Calculated properties

According to HSE06 + spin-orbit coupling, holes in LaCuS2 [P21/c] has a Seebeck coefficient S at T = 600 K and doping concentration 1e+18 cm⁻³ of 551 uV/K, a Seebeck coefficient S at T = 600 K and doping concentration 1e+19 cm⁻³ of 355 uV/K, a Seebeck coefficient S at T = 600 K and doping concentration 1e+20 cm⁻³ of 179 uV/K and a Seebeck coefficient S at T = 600 K and doping concentration 1e+21 cm⁻³ of 80 uV/K.
According to r2SCAN+rVV10, C16H14CdO7 [P-1] has an effective mass of holes at 3° to the a-axis of 21 mₑ.
At the r2SCAN with HSE06 band edges level, a substitutional nitrogen impurity at the sulfur site (N_S) in alpha-Tb2S3 (4c position, (x, y, z) = (0.12, 0.25, 0.94), growth chemical potentials minimizing the defect's E_form) shows a formation energy ΔEf with the Fermi level at the center of the bandgap of 1.77 eV.
According to r2SCAN+SOC, Mo4NbN4 [I4/m] has a mean atomic volume of 10.8 Å3/atom.
At the r2SCAN meta-GGA level, HfZrAsP [P-6m2] shows a bulk elastic modulus of 140 GPa.
At the r2SCAN+rVV10 level, Hg3SeS2 [Cmc2_1] shows a theoretical Eg (with SOC) of 0.00 eV.
At the OFR2 level, a neutral silver-site vacancy (V_Ag) in Pd2AgCu5 [I4/mmm] (32-atom supercell, elemental reference states) (remark: doubtful: it includes the strain energy of another functional's geometry) shows a formation energy of 1.15 eV.
According to r2SCAN meta-GGA, Cu3Au13 [Amm2] has an avg. Bader vol. (Cu) of 11.6 Å3 and an avg. Bader vol. (Au) of 17.7 Å3.
According to HSE06 hybrid DFT, RbK2CdCl5 [Immm] has a theoretical band gap Eg of 5.03 eV.
According to r2SCAN meta-GGA, MgTaO [P4/nmm] has a theoretical density of 9.79 g/cm³, a formation energy ΔEcp relative to the most competing phases of 95 meV atom⁻¹, a cohesive energy (E_coh) of 6.06 eV atom⁻¹ and a density of states at the Fermi level of 0.39 per eV per atom.
At the r2SCAN + spin-orbit coupling level, negative charge carriers (e⁻) in SnSO4 [Pnma] shows a (S²σ/τ)_max at room temperature of 9.7 ×10¹⁰ W/(m K² s), a (S²σ/τ)_max at T = 600 K of 28 ×10¹⁰ W/(m K² s) and a (S²σ/τ)_max at T = 900 K of 42 ×10¹⁰ W/(m K² s).
At the r2SCAN+U level, K2MnCl2F2 [I4/mmm] shows a largest magnetic moment from the spin density integrated over an atomic sphere of 4.27 Bohr magnetons.
At the r2SCAN meta-GGA level, LaOsSi3 [I4mm] shows a SC gap of 0.30 meV, a superconducting gap spread of 46 %, a λL of 59 nm, a superconducting coherence length of 250 nm, a phonon-enhanced Sommerfeld coefficient of 7.3 mJ/(K² mol of formula units) and a density of states at the Fermi level for both spins of 0.41 per eV per atom.
At the r2SCAN+U level, CrTiMoO6 [P42nm] shows a per-atom electron population of the occupied O(2p) states of 4.9 and a centroid of the occupied O 2p PDOS (E_VBM = 0) of -3.65 eV.
At the r2SCAN+rVV10 level, Ba2AlSb2 [Ibam] shows a theoretical Eg (with SOC) of 0.00 eV.
According to r2SCAN+rVV10 shifted to the HSE06 gap, Mg2SnBr6 [P-31m] has a threshold energy for direct absorption of 1 per micrometer of 3.70 eV, a theoretical excess of the optical onset over the energy gap of 0.09 eV, a threshold energy for direct absorption of 10 per micrometer of 4.30 eV, a direct contribution to the absorption coefficient at 589 nm of 0.00 per μm and a limiting efficiency of a 0.5-micrometre-thick solar cell based on the direct absorption spectrum of 0.6 %.